| Crystal | Space group | System | Method | Result | lab value |
|---|---|---|---|---|---|
| CdHg3SSeTe2 | #8 | - | DFT (PBEsol) | lowest ω_opt(Γ) (< 0 if imaginary) 20.20 cm-1 | - |
| rock-salt sodium chloride | #225 | - | r²SCAN+rVV10 | ΔE_f -2.1 eV/atom | formation enthalpy -411.3 kJ/mol (cubic, 298 K) |
| triclinic Te3SeO8(001)/monoclinic Y2SiO5(20-1) interface | - | - | r²SCAN+rVV10 | separation work 0.794 J m⁻²; minimum interfacial distance 2.16 Å; interface dipole potential -0.160 eV | - |
| NiPd4Al5 | P4/mmm | - | r2SCAN meta-GGA | ⟨V_Bader⟩(Ni) 18.0 Å³; ⟨V_Bader⟩(Pd) 21.6 Å³; ⟨V_Bader⟩(Al) 6.6 Å³ | - |
| Ca2TiIr3 | #194 | - | r2SCAN meta-GGA | reflectance (λ = 450 nm) 50 %; reflectance (λ = 550 nm) 55 %; reflectance (λ = 633 nm) 58 %; reflectance (λ = 650 nm) 57 % | - |
| Sn2MoO6 | P42/mnm | (101) surface, ending in O over Sn, O, O and Mo, from the bulk band edges | HSE06 hybrid DFT | surface ionization energy 5.2 eV | - |
| BaTe3 (barium tritelluride) | #113 | fluorine incorporated on the tellurium sublattice (F_Te), site 4e at 0.2 0.7 0.5, in the growth that favours it most | r²SCAN+rVV10 with HSE06 band edges | ΔH_f (E_F = E_VBM + E_g/2) 1.46 eV | - |
| HfTa2C3 | #71 | - | r2SCAN meta-GGA | width of the spectral range with hyperbolic behavior 0.00 eV; CIELAB chroma 23; perceptual lightness L* 67; CIELAB a* 14; CIELAB b* 18.2; lowest plasma energy ħω_p over all polarisations 6.22 eV | - |
| LaRh2Sn2 | P4/nmm | - | PBEsol + SOC | electron–phonon coupling constant λ 0.62; share of the total EPC constant due to the three lowest-frequency phonon branches 33 %; superconducting transition temperature 1.7 K; T_c (anisotropic) 1.8 K; critical temperature T_c estimated with McMillan's equation 1.9 K; critical temperature T_c estimated with the Allen–Dynes equation 1.9 K | - |
| (001)-oriented ZrMnGe surface | #139 | 13.5 Å film | DFT (PBEsol) | DOS near E_F (about ±0.2 eV) 0.832 states/eV per atom; spin polarization near E_F 1.31 %; maximum local spin moment 1.436 μB | - |
| Tl2PbS2 | P-3m1 | - | r²SCAN+rVV10 | electric field gradient V_zz at Tl -9.87 ×10²¹ V/m²; (V_xx − V_yy)/V_zz at the Tl site 0.00; electric field gradient V_zz at S -0.60 ×10²¹ V/m²; (V_xx − V_yy)/V_zz at the S site 0.00; magnitude of the S quadrupole coupling constant 1.01 MHz | - |
| CaZn2(AsO4)2·4H2O | #7 | - | r2SCAN meta-GGA | ΔE_f -1.5 eV/atom | - |